| compound | symmetry | expt. | method | result |
|---|---|---|---|---|
| Sc5Cu4In | P4/mmm | - | DFT (r2SCAN) | E_hull 14 meV/atom; cohesive energy 4.14 eV atom⁻¹; D(EF) 0.66 per eV per atom; bare linear specific-heat coefficient γb 15.5 mJ/(mol K²); ρ_calc 5.47 g/cc |
| V5WAl2 | Pbam | - | DFT (r2SCAN) | E_hull 89 meV/atom; cohesive energy 4.98 eV atom⁻¹; D(EF) 0.73 per eV per atom; bare linear specific-heat coefficient γb 13.84 mJ/(mol K²); ρ_calc 7.31 g/cc; formation enthalpy with spin-orbit coupling -0.159 eV atom⁻¹ |
| Sc3Zr3FeTe2 | P-62m | - | DFT (r2SCAN) | E_hull 35 meV/atom; cohesive energy 4.87 eV atom⁻¹; D(EF) 1.03 per eV per atom; bare linear specific-heat coefficient γb 21.87 mJ/(mol K²); ρ_calc 6.09 g/cc; formation enthalpy with spin-orbit coupling -0.603 eV atom⁻¹ |
| Hf2Co6B | Fm-3m | - | DFT (r2SCAN) | E_hull 54 meV/atom; cohesive energy 5.55 eV atom⁻¹; D(EF) 0.31 per eV per atom; bare linear specific-heat coefficient γb 6.57 mJ/(mol K²); ρ_calc 11.43 g/cc; formation enthalpy with spin-orbit coupling -0.300 eV atom⁻¹ |
| ordered NbW0.5Mo0.5 | P4/mmm | - | DFT (r2SCAN) | E_hull 13 meV/atom; cohesive energy 6.70 eV atom⁻¹; D(EF) 0.53 per eV per atom; bare linear specific-heat coefficient γb 2.50 mJ/(mol K²); ρ_calc 11.55 g/cc; formation enthalpy with spin-orbit coupling -0.076 eV atom⁻¹ |
| ThNiAl | P-62m | - | DFT (r2SCAN) | E_hull 0.0 meV/atom; cohesive energy 5.33 eV atom⁻¹; D(EF) 0.37 per eV per atom; bare linear specific-heat coefficient γb 2.58 mJ/(mol K²); ρ_calc 9.10 g/cc; formation enthalpy with spin-orbit coupling -0.617 eV atom⁻¹ |
| CuZn2Ga8 | C2/m | - | DFT (r2SCAN) | E_hull 94 meV/atom; cohesive energy 2.62 eV atom⁻¹; D(EF) 0.26 per eV per atom; bare linear specific-heat coefficient γb 6.6 mJ/(mol K²); ρ_calc 6.47 g/cc |
| Sc3Ni3Si | C2/m | - | DFT (r2SCAN) | E_hull 77 meV/atom; cohesive energy 4.97 eV atom⁻¹; D(EF) 0.70 per eV per atom; bare linear specific-heat coefficient γb 11.55 mJ/(mol K²); ρ_calc 5.03 g/cc |
| NbNi6Te2 | I4mm | - | DFT (r2SCAN) | E_hull 53 meV/atom; cohesive energy 4.50 eV atom⁻¹; D(EF) 0.56 per eV per atom; bare linear specific-heat coefficient γb 11.97 mJ/(mol K²); ρ_calc 8.72 g/cc; formation enthalpy with spin-orbit coupling -0.176 eV atom⁻¹ |
| Mg6AlBi | Amm2 | - | DFT (r2SCAN) | E_hull 118 meV/atom; cohesive energy 2.01 eV atom⁻¹; D(EF) 0.36 per eV per atom; bare linear specific-heat coefficient γb 6.80 mJ/(mol K²); ρ_calc 3.50 g/cc; formation enthalpy with spin-orbit coupling 0.022 eV atom⁻¹ |
| Gd2Fe17N3 | R-3m | - | DFT (r2SCAN) | E_hull 92 meV/atom; cohesive energy 4.89 eV atom⁻¹; D(EF) 0.40 per eV per atom; bare linear specific-heat coefficient γb 20.7 mJ/(mol K²); ρ_calc 7.85 g/cc |
| Y5HfSb6 | C2/m | - | r2SCAN+rVV10 | E_hull 27 meV/atom; cohesive energy 5.02 eV atom⁻¹; D(EF) 0.21 per eV per atom; bare linear specific-heat coefficient γb 5.9 mJ/(mol K²); ρ_calc 6.60 g/cc; formation enthalpy with spin-orbit coupling -1.255 eV atom⁻¹ |
| Rh5Zn4Ga | P4/mmm | - | DFT (r2SCAN) | E_hull 11 meV/atom; cohesive energy 4.12 eV atom⁻¹; D(EF) 0.38 per eV per atom; bare linear specific-heat coefficient γb 9.0 mJ/(mol K²); ρ_calc 10.54 g/cc |
| Sc6SnSe3S2 | C2/m | - | DFT (r2SCAN) | E_hull 82 meV/atom; cohesive energy 5.11 eV atom⁻¹; D(EF) 0.40 per eV per atom; bare linear specific-heat coefficient γb 11.4 mJ/(mol K²); ρ_calc 4.68 g/cc; formation enthalpy with spin-orbit coupling -1.700 eV atom⁻¹ |
| Ni2CuAl2 | C2/c | - | DFT (r2SCAN) | E_hull 108 meV/atom; cohesive energy 4.51 eV atom⁻¹; D(EF) 0.35 per eV per atom; bare linear specific-heat coefficient γb 4.15 mJ/(mol K²); ρ_calc 6.58 g/cc |
| V12RuSi3 | Pmmm | - | DFT (r2SCAN) | E_hull 11 meV/atom; cohesive energy 5.23 eV atom⁻¹; D(EF) 0.87 per eV per atom; bare linear specific-heat coefficient γb 33.0 mJ/(mol K²); ρ_calc 6.40 g/cc |
| NiSnP | P21/c | - | DFT (r2SCAN) | E_hull 33 meV/atom; cohesive energy 4.06 eV atom⁻¹; D(EF) 0.15 per eV per atom; bare linear specific-heat coefficient γb 1.02 mJ/(mol K²); ρ_calc 6.88 g/cc; formation enthalpy with spin-orbit coupling -0.289 eV atom⁻¹ |
| Co2Pt | Cmcm | - | DFT (r2SCAN) | E_hull 40 meV/atom; cohesive energy 5.13 eV atom⁻¹; D(EF) 0.53 per eV per atom; bare linear specific-heat coefficient γb 3.72 mJ/(mol K²); ρ_calc 13.94 g/cc; formation enthalpy with spin-orbit coupling -0.078 eV atom⁻¹ |
| ordered Cs0.5Na0.5N2 | I41/amd | - | DFT (r2SCAN) | E_hull 42 meV/atom; cohesive energy 3.63 eV atom⁻¹; D(EF) 0.33 per eV per atom; bare linear specific-heat coefficient γb 2.31 mJ/(mol K²); ρ_calc 3.07 g/cc |
| Ca5Pd4Ag | P4/mmm | - | DFT (r2SCAN) | E_hull 20 meV/atom; cohesive energy 3.56 eV atom⁻¹; D(EF) 0.31 per eV per atom; bare linear specific-heat coefficient γb 7.4 mJ/(mol K²); ρ_calc 5.49 g/cc |
| Sr4Au2Zn | R-3m | - | DFT (r2SCAN) | E_hull 54 meV/atom; cohesive energy 2.71 eV atom⁻¹; D(EF) 0.92 per eV per atom; bare linear specific-heat coefficient γb 15.12 mJ/(mol K²); ρ_calc 5.71 g/cc; formation enthalpy with spin-orbit coupling -0.511 eV atom⁻¹ |
| Sc6CoRu | I4/mmm | - | DFT (r2SCAN) | E_hull 33 meV/atom; cohesive energy 4.63 eV atom⁻¹; D(EF) 0.62 per eV per atom; bare linear specific-heat coefficient γb 11.76 mJ/(mol K²); ρ_calc 4.30 g/cc |
| ZrCoPtIn | F-43m | - | DFT (r2SCAN) | E_hull 37 meV/atom; cohesive energy 5.29 eV atom⁻¹; D(EF) 0.27 per eV per atom; bare linear specific-heat coefficient γb 2.52 mJ/(mol K²); ρ_calc 11.2 g/cc; formation enthalpy with spin-orbit coupling -0.655 eV atom⁻¹ |
| TiCuGa | Immm | - | DFT (r2SCAN) | E_hull 37 meV/atom; cohesive energy 4.15 eV atom⁻¹; D(EF) 0.56 per eV per atom; bare linear specific-heat coefficient γb 3.99 mJ/(mol K²); ρ_calc 6.97 g/cc |
| La5Ge3P | P63/mcm | - | DFT (r2SCAN) | E_hull 91 meV/atom; cohesive energy 4.92 eV atom⁻¹; D(EF) 0.05 per eV per atom; bare linear specific-heat coefficient γb 1.17 mJ/(mol K²); ρ_calc 5.95 g/cc |
| VW2Ir9 | P4/mmm | - | DFT (r2SCAN) | E_hull 45 meV/atom; cohesive energy 7.44 eV atom⁻¹; D(EF) 0.55 per eV per atom; bare linear specific-heat coefficient γb 15.5 mJ/(mol K²); ρ_calc 20.78 g/cc; formation enthalpy with spin-orbit coupling -0.378 eV atom⁻¹ |
| ordered YIn0.25Ga0.75 | Pmm2 | - | DFT (r2SCAN) | E_hull 18 meV/atom; cohesive energy 4.14 eV atom⁻¹; D(EF) 0.55 per eV per atom; bare linear specific-heat coefficient γb 2.58 mJ/(mol K²); ρ_calc 5.64 g/cc |
| NiAs-type AlP | P63/mmc | AlP (F-43m): cohesive energy 4.26 eV per atom; AlP (cubic, F-43m): density 2.4 g/cm³ (300 K) | DFT (r2SCAN) | E_hull 309 meV/atom; cohesive energy 3.92 eV atom⁻¹; D(EF) 0.10 per eV per atom; bare linear specific-heat coefficient γb 0.46 mJ/(mol K²); ρ_calc 3.01 g/cc |
| V12WGe3 | Pmmm | - | DFT (r2SCAN) | E_hull 10 meV/atom; cohesive energy 5.02 eV atom⁻¹; D(EF) 0.99 per eV per atom; bare linear specific-heat coefficient γb 37.4 mJ/(mol K²); ρ_calc 7.80 g/cc; formation enthalpy with spin-orbit coupling -0.291 eV atom⁻¹ |
| Ta5CuS | F-43m | - | DFT (r2SCAN) | E_hull 18 meV/atom; cohesive energy 6.96 eV atom⁻¹; D(EF) 0.37 per eV per atom; bare linear specific-heat coefficient γb 6.16 mJ/(mol K²); ρ_calc 14.07 g/cc; formation enthalpy with spin-orbit coupling -0.309 eV atom⁻¹ |
| VS | P-6m2 | VS (phase not stated): density 4.89 g/cm³ | DFT (r2SCAN) | E_hull 312 meV/atom; cohesive energy 4.82 eV atom⁻¹; D(EF) 0.72 per eV per atom; bare linear specific-heat coefficient γb 3.38 mJ/(mol K²); ρ_calc 5.19 g/cc |
| ZrNi2Si2 | I4/mmm | - | DFT (r2SCAN) | E_hull 0.0 meV/atom; cohesive energy 5.71 eV atom⁻¹; D(EF) 0.51 per eV per atom; bare linear specific-heat coefficient γb 6.00 mJ/(mol K²); ρ_calc 6.48 g/cc |